Simulation summary

At the r2SCAN+rVV10 level, columbite-type CdV2O6 shows a volume of the conventional unit cell (36 atoms) of 393.1 Å³ and a volume per atom of 10.92 Å³.
According to r2SCAN+SOC, La5Cu4Al (space group P4/mmm) has a volume of the unit cell (10 atoms) of 249.2 Å³.
At the r2SCAN+U level, rock salt MnO (space group Fm-3m, No. 225) shows a unit cell volume (Z = 4) of 87.68 Å³ and a volume per atom of 10.96 Å³.
According to MACE-MPA-0 (machine-learned potential), ZnMn5Ir2 (space group Amm2, No. 38) has a volume of the unit cell of 206.3 Å³ and a number of atoms in the cell of 16.
According to LDA, Sr2AgAuP2 (space group P-6m2, No. 187) has a unit cell volume (6 atoms) of 130.8 Å³.
At the PBE level, 1T-RhTe2 (space group P-3m1, No. 164) shows a cell volume (Z = 1) of 74.21 Å³ and a volume per atom of 24.74 Å³.
According to HSE06+D3, Cs2S (space group Fm-3m, No. 225) has a unit cell volume (12 atoms) of 505.2 Å³.
At the HSE06 level, InGeSb (space group Cm, No. 8) shows a volume of the unit cell (12 atoms) of 295.8 Å³ and a volume per atom of 24.65 Å³.